First-principles data

Within r2SCAN meta-GGA, beta-lithium beryllium silicate is found to have a formation energy of -2.83 eV/atom. Within PET-OMAD-S+D3(BJ) (machine-learned potential), orthorhombic Ag$_{2}$GeSTe$_{2}$ (Cmc2$_{1}$) (-0.8% [100] uniaxial strain) is found to have an energy relative to the unstrained cell of 0.197 meV/atom and a uniaxial stress, positive in tension of 0.125 GPa. orthorhombic Pd$_{3}$Cu$_{2}$Au$_{3}$ (Pmmm) was studied in r2SCAN meta-GGA, where its unscreened plasma energy of free electrons equals 6.21 eV, its least unscreened plasma energy over polarisations equals 5.94 eV, its plasmonic quality −ε1/ε2 at 633 nm equals 0.50, its sunlight absorbed by an opaque piece equals 34 %, its daylight through a 10 nm film equals 30 % and its width of hyperbolic range equals 0.00 eV. Within r2SCAN+U, monoclinic PuO$_{2}$(SO$_{4}$) (plutonyl sulfate) (P2$_{1}$/c) is found to have a nearest neighbours (S–O) of 1.47 Å and a nearest neighbours (Pu–O) of 1.72 Å.